With r²SCAN, we obtain for Mg2Au5 [C2/c] a calculated band gap Eg of 0.00 eV.